DFT results

crystal	symmetry	case	method	electronic DOS in a window of about ±0.4 eV centered on the Fermi energy [states/eV per atom]
Ag$_3$Ir$_4$	Fmmm	-	rev-vdW-DF2	0.758
B2 ruthenium monosilicide	-	-	r²SCAN	0.148
TiCu2Ag2Al	Amm2	-	HSE	0.256
Pd14CuBi	Amm2	neutral Bi-on-Pd antisite (site 7 of 7), 32-atom cell	vdW-DF3-opt1	1.202